Computed values

Crystal & Space group & Functional & Remark & Result & experiment \\
\hline
InC3Br & R-3m & rev-vdW-DF2 & - & mass per unit volume 3.56 g/cm³; energy relative to competing phases 80 meV per atom & - \\
Zr2FeCo3 & R-3m & r²SCAN & - & mass per unit volume 8.05 g/cm³; energy relative to competing phases 68 meV per atom; cohesive energy 5.25 eV per atom; density of states at the Fermi level 0.73 per eV per atom & - \\
Hf3ZrN & C2/m & r²SCAN & - & mass per unit volume 11.34 g/cm³; energy relative to competing phases 6 meV per atom; cohesive energy 6.75 eV per atom; density of states at the Fermi level 0.44 per eV per atom & - \\
zirconium monoboride (ZrB) & Cmcm & PBEsol & - & mass per unit volume 6.43 g/cm³; energy relative to competing phases 78 meV per atom; density of states at the Fermi level 0.76 per eV per atom & ZrB (NaCl type, Fm-3m): density = 6.7 g/cm³ (from X-rays) \\
AgSn2Te3 & Immm & r²SCAN & - & mass per unit volume 6.90 g/cm³; energy relative to competing phases 15 meV per atom; cohesive energy 2.90 eV per atom; density of states at the Fermi level 0.36 per eV per atom & - \\
Mn2HF3 & C222 & r2SCAN+U & - & mass per unit volume 3.31 g/cm³; energy relative to competing phases 72 meV per atom & - \\
C4H3KO4 & Pbcm & r2SCAN+rVV10 & - & mass per unit volume 1.90 g/cm³ & - \\
amorphous (SiO2)0.864(Al2O3)0.136 & - & r2SCAN+rVV10 & a learned potential made the glass & mass density ρ_m 2.289 g/cm³; modulus of elasticity 69.729 GPa; average cation coordination number 3.995; average bond length 1.645 Å; energy of formation -2.977 eV per atom & - \\
amorphous (Al2O3)0.639(SiO2)0.361 & - & r2SCAN+rVV10 & a learned potential made the glass & mass density ρ_m 3.030 g/cm³; modulus of elasticity 129.615 GPa; average cation coordination number 4.481; average bond length 1.780 Å; energy of formation -3.140 eV per atom & - \\
CaYFeO4 & Cmc21 & r2SCAN+U & - & mass per unit volume 4.77 g/cm³; energy relative to competing phases 72 meV per atom & - \\
ordered ScAl0.5Ga0.5 & Fm-3m & r²SCAN & - & mass per unit volume 4.098 g/cm³; ⟨d_NN⟩ 2.907 Å; a-axis lattice constant 6.713 Å; average distance from the Ga site to its 8 nearest neighbors 2.907 Å & - \\
W-Pt-Ni-Al compound WPtNi2Al4 & R3m & r²SCAN & - & mass per unit volume 9.434 g/cm³; ⟨d_NN⟩ 2.517 Å; a-axis lattice constant 4.197 Å; c 20.92 Å; average distance from the W site to its 14 nearest neighbors 2.790 Å & - \\
Hf4As8O27 & P1 & r²SCAN & - & mass per unit volume 4.14 g/cm³; energy relative to competing phases 45 meV per atom; cohesive energy 5.26 eV per atom & - \\
Ti-Mo compound TiMo3 & P4/mmm & r²SCAN & - & mass per unit volume 8.904 g/cm³; ⟨d_NN⟩ 2.721 Å; a-axis lattice constant 3.145 Å; c 6.331 Å; average distance from the Ti site to its 8 nearest neighbors 2.746 Å & - \\
amorphous Hf80Zr13Y7 oxide & - & r2SCAN+rVV10 & a learned potential made the glass & mass density ρ_m 8.628 g/cm³; modulus of elasticity 146.429 GPa; average cation coordination number 6.378; average bond length 2.121 Å; energy of formation -3.731 eV per atom & - \\
nickel molybdenum oxide Ni2MoO6 & P-3 & r2SCAN+U & - & mass per unit volume 4.38 g/cm³; energy relative to competing phases 58 meV per atom & - \\
niobium vanadium oxide Nb6V4O11 & P-3m1 & r2SCAN+U & - & mass per unit volume 6.54 g/cm³; energy relative to competing phases 53 meV per atom; density of states at the Fermi level 0.05 per eV per atom & - \\
gadolinium aluminum oxide Gd3AlO6 & Cmc21 & r2SCAN+rVV10 & - & mass per unit volume 7.31 g/cm³; energy relative to competing phases 20 meV per atom; cohesive energy 7.07 eV per atom & - \\
CoZnPF & Cmc21 & r2SCAN+rVV10 & - & mass per unit volume 5.98 g/cm³; energy relative to competing phases 128 meV per atom; cohesive energy 3.90 eV per atom; density of states at the Fermi level 0.24 per eV per atom & - \\
TlY8Mn7O24 & P-1 & r2SCAN+U & - & mass per unit volume 5.98 g/cm³; energy relative to competing phases 47 meV per atom & - \\
amorphous Si0.59Al0.27Y0.14O1.35N0.296 & - & a learned potential & - & ρ_mass 3.014 g/cm³; number of atoms per unit volume 77.419 atoms/nm³; average cation coordination number 4.416 & - \\
Y-Cu-Sn compound Y3Cu4Sn4 & Immm & r²SCAN & - & mass per unit volume 7.31 g/cm³ & - \\
zirconium rhodium sulfide Zr3RhS & Cmcm & r²SCAN & - & mass per unit volume 6.92 g/cm³; energy relative to competing phases -14 meV per atom; cohesive energy 6.21 eV per atom; density of states at the Fermi level 0.38 per eV per atom & - \\
potassium chromium sulfide KCr21S36 & P-3m1 & r²SCAN & - & mass per unit volume 3.12 g/cm³; energy relative to competing phases 73 meV per atom; cohesive energy 4.03 eV per atom; density of states at the Fermi level 0.50 per eV per atom & - \\